First-principles data

r2SCAN meta-GGA run on AgCa₂GaSe₄ (space group I-42m, No. 121) finished: min. optical phonon freq. at Γ (imag. as negative) = 35.77 cm⁻¹
r2SCAN meta-GGA run on AgZn2F6 (space group P42/mnm) finished: antiferromagnetic ordering temperature = 3.3 K, mean-field ordering temperature = 44 K, Weiss temperature θW = -50 K
r2SCAN meta-GGA run on Sr₂PtIrO₆ (space group C2/m, No. 12), (110) face, half a layer of Pt termination above O finished: vertical relaxation of surface platinum (negative towards the centre of the slab) = -0.46 Å
r2SCAN+rVV10 run on CuP₁₅ (space group P-1, No. 2) finished: average volume per atom = 19.6 Å3/atom
DFT (PBEsol) run on Re₃Ag (space group Cmmm, No. 65) finished: min. optical phonon freq. at Γ (imag. as negative) = -91.73 cm⁻¹
r2SCAN+rVV10 with HSE06 band edges run on Fm-3m ZrO2(110) on P3221 SiO2(10-10) finished: valence band discontinuity ΔEv (positive if higher in ZrO₂) = 0.404 eV, conduction band discontinuity ΔEc (positive if higher in ZrO₂) = -2.46 eV
r2SCAN meta-GGA run on GaAl₃Sb₃As (space group Pmm2, No. 25), biaxially strained by +1.5% in the (100) plane, cell otherwise fixed finished: min. optical phonon freq. at Γ (imag. as negative) = 66.42 cm⁻¹
PBEsol+SOC run on NiPd3 (space group Cmmm), on the lattice of PtPd3 finished: DOS near EF (about ±0.2 eV) = 1.810 states/eV per atom, maximum local spin moment = 0.915 Bohr magnetons, largest magnitude of the atomic orbital moment μL = 0.106 Bohr magnetons
r2SCAN+U run on CuMg₂O₃ (space group Immm, No. 71) finished: largest atomic magnetic moment = 0.68 Bohr magnetons, magnetization = 0.00 T, lowest energy among non-FM spin configurations, referenced to FM = -113 meV per magnetic atom
r2SCAN meta-GGA run on SrPtAl₂ (space group Cmcm, No. 63) finished: bare Drude plasma energy = 4.28 eV, lowest bare plasma energy over all polarisations = 3.37 eV, lowest plasmon excitation energy = 12.97 eV, plasmonic FOM (−Re ε/Im ε) at 633 nm = 0.50, solar absorptance αs (opaque) = 42 %, visible light transmission (VLT) through a 10 nm film = 42 %
r2SCAN meta-GGA run on CrB-type YGe (remark: without LO-TO splitting) finished: top zone-centre optical mode = 208 cm⁻¹
r2SCAN meta-GGA run on LaYInSn (space group Amm2, No. 38) finished: L* value = 74, colour parameter a* = -1, b* (CIELAB color) = 3, C* = 3
r2SCAN meta-GGA run on MgRuBi (space group P4/nmm, No. 129) finished: Ru quadrupolar coupling magnitude = 19.6 MHz, highest pure quadrupole resonance frequency of ruthenium = 5.88 MHz, Vzz(Bi) = -32.5 ×10²¹ V/m², EFG asymmetry parameter η at the Bi site = 0.00, Bi quadrupolar coupling magnitude = 332 MHz, highest pure quadrupole resonance frequency of bismuth = 55.3 MHz
r2SCAN meta-GGA run on Hf2MoAg (space group P4/mmm) finished: L* value = 73, colour parameter a* = 5, b* (CIELAB color) = 0.00, C* = 5
r2SCAN+rVV10 run on BaMnSbF (space group P4/nmm, No. 129) finished: specific heat at constant volume at 298 K = 0.285 J/(g K)
r2SCAN meta-GGA run on BaMg2Si2 (space group I4/mmm), La substituting for Ba, 1 in 5 finished: length of lattice vector a = 4.595 Å, length of lattice vector c = 11.09 Å, ⟨dNN⟩ (dopant site, 16-fold coordination) = 3.501 Å, lattice volume change on a per-atom basis = -1.823 %
MACE-MPA-0 (machine-learned potential) run on NbMoCo₄ (space group F-43m, No. 216) finished: formation enthalpy = -0.06 eV atom⁻¹
HSE06 hybrid DFT run on Cs₂MgGeS₄ (space group I-42m, No. 121) finished: calculated bandgap = 3.99 eV
r2SCAN with HSE06 band edges run on Y3Au3Sb4 (space group I-43d), interstitial Y finished: number of unpaired electrons in the +3 charge state = 2, number of unpaired electrons in the 0 charge state = 1
HSE06 hybrid DFT run on InGa₇O₁₂ (space group P-1, No. 2), gallium interstitial (Gaᵢ) finished: transition level ε(3+/+) measured from the VBM = 3.69 eV, transition level ε(3+/+) measured down from the CBM = 0.24 eV
DFT (PBEsol) run on lithium orthovanadate (space group I-42m, No. 121) finished: formation enthalpy = -2.42 eV atom⁻¹
r2SCAN shifted to the HSE06 gap run on KAsH (space group C2/m, No. 12) finished: b-axis refractive index at 589 nm = 2.04, index of refraction at 589 nm for light polarized 28° from the c-axis = 2.13, refractive index at 589 nm for light polarized at 32° to a = 2.68
r2SCAN meta-GGA run on GaMoO₄F (space group P4/nmm, No. 129) finished: conduction-band effective mass = 1.70 m0
SevenNet-0 (machine-learned potential) run on MgZn₃Se₂Te₂ (space group P3m1, No. 156), (0001) in-plane biaxial strain of -3.6% finished: energy difference ΔE with respect to the unstrained lattice = 18.67 meV per atom, mean in-plane stress (negative in compression) = -3.097 GPa